{"compound": "Sb2Se2S", "space_group": "R-3m", "method": "r2SCAN+rVV10", "modulus of rigidity (G) [GPa]": 22.6, "Young's modulus [GPa]": 56.2, "Poisson's ratio": 0.24, "theoretical density [g/cm3]": 5.50, "inverse volume compressibility [GPa]": 32.2, "universal anisotropy index A^U": 1.7}
{"compound": "tetragonal Ta8Mn", "space_group": "I4/mmm", "method": "r2SCAN meta-GGA", "modulus of rigidity (G) [GPa]": 58}
{"compound": "orthorhombic Zr2IrAu", "space_group": "Amm2", "method": "r2SCAN meta-GGA", "modulus of rigidity (G) [GPa]": 51.0, "Young's modulus [GPa]": 139, "Poisson's ratio": 0.36, "theoretical density [g/cm3]": 12.3, "inverse volume compressibility [GPa]": 158, "universal anisotropy index A^U": 2.5}
{"compound": "orthorhombic ZrPd2Zn", "space_group": "Pmmn", "method": "r2SCAN meta-GGA", "modulus of rigidity (G) [GPa]": 43.2, "Young's modulus [GPa]": 119, "Poisson's ratio": 0.37, "theoretical density [g/cm3]": 9.55, "inverse volume compressibility [GPa]": 158, "universal anisotropy index A^U": 0.80}
{"compound": "tetragonal PrRu2P2", "space_group": "I4/mmm", "method": "r2SCAN meta-GGA", "modulus of rigidity (G) [GPa]": 72.0, "Young's modulus [GPa]": 180, "Poisson's ratio": 0.25, "theoretical density [g/cm3]": 7.79, "inverse volume compressibility [GPa]": 101, "universal anisotropy index A^U": 1.9}
{"compound": "KNaGdNbO5", "space_group": "P4/nmm", "method": "r2SCAN meta-GGA", "modulus of rigidity (G) [GPa]": 41.9, "Young's modulus [GPa]": 108, "Poisson's ratio": 0.29, "theoretical density [g/cm3]": 4.95, "inverse volume compressibility [GPa]": 84.2, "universal anisotropy index A^U": 0.78}
{"compound": "Sm4Ni3Rh", "space_group": "Pmm2", "method": "r2SCAN meta-GGA", "modulus of rigidity (G) [GPa]": 21, "Young's modulus [GPa]": 58}
{"compound": "Hf2Ir5Be2In", "space_group": "P4/mbm", "method": "r2SCAN meta-GGA", "modulus of rigidity (G) [GPa]": 117, "Young's modulus [GPa]": 301}
{"compound": "tetragonal SrIrZn3", "space_group": "P4/nmm", "method": "r2SCAN meta-GGA", "modulus of rigidity (G) [GPa]": 24.9, "Young's modulus [GPa]": 66.5, "Poisson's ratio": 0.34, "theoretical density [g/cm3]": 7.63, "inverse volume compressibility [GPa]": 63.2, "universal anisotropy index A^U": 2.9}
{"compound": "rhombohedral Y3ScS6", "space_group": "R3", "method": "r2SCAN meta-GGA", "modulus of rigidity (G) [GPa]": 30, "Young's modulus [GPa]": 81}
{"compound": "orthorhombic ordered TiGa1.5Al0.5", "space_group": "Cmmm", "method": "r2SCAN meta-GGA", "modulus of rigidity (G) [GPa]": 78.3, "Young's modulus [GPa]": 192, "Poisson's ratio": 0.23, "theoretical density [g/cm3]": 5.96, "inverse volume compressibility [GPa]": 117, "universal anisotropy index A^U": 0.07}
{"compound": "HfGe4S6", "space_group": "P-1", "method": "r2SCAN+rVV10", "modulus of rigidity (G) [GPa]": 15, "Young's modulus [GPa]": 36}